Computed values

r2SCAN run on Na3ErV2O8 (space group P2_1/c) finished: Er 5d electron count per atom (filled states) = 1.2, erbium 5d band centre (filled states only, valence band top at zero) = -2.48 eV, V 3d electron count per atom (filled states) = 3.0, vanadium 3d band centre (filled states only, valence band top at zero) = -2.78 eV, O 2p electron count per atom (filled states) = 4.9, oxygen 2p band centre (filled states only, valence band top at zero) = -1.67 eV
r2SCAN run on La3AgSiSe7 (space group P63), at 300 K finished: lattice thermal conductivity along the a axis within a single 100 nm grain = 0.89 W m⁻¹ K⁻¹, lattice thermal conductivity along the b axis within a single 100 nm grain = 0.89 W m⁻¹ K⁻¹, single-grain lattice thermal conductivity κl (c axis, 100 nm grain) = 1.6 W m⁻¹ K⁻¹